At the r2SCAN level, V$_2$PdC [R$\bar{3}$m] shows an absorption of a small sphere in water (400 to 700 nm) of 13 μm²/μm³ and an absorption of a small sphere in water (700 to 1350 nm) of 4.1 μm²/μm³.
According to r2SCAN, Cs2MgH4 [I4/mmm] (+2.4% biaxial strain in the (100) plane, other dimensions held) has an energy relative to the unstrained cell of 2.516 meV/atom and a mean in-plane stress, positive in tension of 0.795 GPa.
At the r2SCAN level, Ca$_2$Y$_4$Pt$_5$Au [I4/mmm] shows a density of states within about 0.4 eV of the Fermi level of 0.496 states/eV per atom and an energy of mixing from CaY2Au3 and CaY2Pt3 in the P4/mmm structure of 8.442 meV/atom.
According to r2SCAN, Ra$_2$Mg$_{16}$Ga [R3m] has a formation energy of -0.04 eV/atom.